{"compound": "V12Cr", "space_group": "R-3m", "method": "r2SCAN meta-GGA", "mean Bader basin volume (V) [Å³]": 13.5, "mean Bader basin volume (Cr) [Å³]": 15.2}
{"compound": "CoW3B4", "space_group": "Pmm2, no. 25", "method": "r2SCAN meta-GGA", "mean Bader basin volume (W) [Å³]": 12.6, "mean Bader basin volume (Co) [Å³]": 9.4, "mean Bader basin volume (B) [Å³]": 7.7}
{"compound": "Au5Y4La", "space_group": "P4/mmm, no. 123", "method": "r2SCAN meta-GGA", "mean Bader basin volume (La) [Å³]": 23.0, "mean Bader basin volume (Y) [Å³]": 15.6, "mean Bader basin volume (Au) [Å³]": 30.4}
{"compound": "NiY2Si", "space_group": "P21/m, no. 11", "method": "r2SCAN meta-GGA", "mean Bader basin volume (Y) [Å³]": 16.9, "mean Bader basin volume (Ni) [Å³]": 23.8, "mean Bader basin volume (Si) [Å³]": 28.2}
{"compound": "RhTi6Ge2", "space_group": "P-62m, no. 189", "method": "r2SCAN meta-GGA", "mean Bader basin volume (Ti) [Å³]": 12.3, "mean Bader basin volume (Rh) [Å³]": 24.8, "mean Bader basin volume (Ge) [Å³]": 23.9}
{"compound": "RhRuTaGe", "space_group": "I-4m2, no. 119", "method": "r2SCAN meta-GGA", "mean Bader basin volume (Ta) [Å³]": 12.6, "mean Bader basin volume (Ru) [Å³]": 16.2, "mean Bader basin volume (Rh) [Å³]": 16.0, "mean Bader basin volume (Ge) [Å³]": 14.0}
{"compound": "LaSc2Zr", "space_group": "Pmmm", "method": "r2SCAN meta-GGA", "mean Bader basin volume (La) [Å³]": 32.1, "mean Bader basin volume (Sc) [Å³]": 19.7, "mean Bader basin volume (Zr) [Å³]": 36.6}
{"compound": "In4Au2Sr", "space_group": "Cmmm, no. 65", "method": "r2SCAN meta-GGA", "mean Bader basin volume (Sr) [Å³]": 20.3, "mean Bader basin volume (Au) [Å³]": 29.3, "mean Bader basin volume (In) [Å³]": 24.1}
{"compound": "Sc2Te2S2O13", "space_group": "P-1, no. 2", "method": "r2SCAN meta-GGA", "mean Bader basin volume (Sc) [Å³]": 8.5, "mean Bader basin volume (Te) [Å³]": 18.2, "mean Bader basin volume (S) [Å³]": 3.3, "mean Bader basin volume (O) [Å³]": 15.0}
{"compound": "Ce2SrK3S6", "space_group": "C2/m, no. 12", "method": "r2SCAN+rVV10", "mean Bader basin volume (K) [Å³]": 21.3, "mean Bader basin volume (Sr) [Å³]": 18.8, "mean Bader basin volume (Ce) [Å³]": 19.5, "mean Bader basin volume (S) [Å³]": 35.1}
{"compound": "Ga5Ag7Y", "space_group": "Imm2, no. 44", "method": "r2SCAN meta-GGA", "mean Bader basin volume (Y) [Å³]": 16.8, "mean Bader basin volume (Ag) [Å³]": 18.9, "mean Bader basin volume (Ga) [Å³]": 15.7}
{"compound": "CoCeRbF6", "space_group": "Imma, no. 74", "method": "r2SCAN+U", "mean Bader basin volume (Rb) [Å³]": 27.0, "mean Bader basin volume (Ce) [Å³]": 17.6, "mean Bader basin volume (Co) [Å³]": 9.7, "mean Bader basin volume (F) [Å³]": 15.5}